{"formula": "Cu2Ti5O12", "sg": "P2/c", "case": "(100) surface", "xc": "r2SCAN+U+rVV10", "surface ionization energy [eV]": 6.33}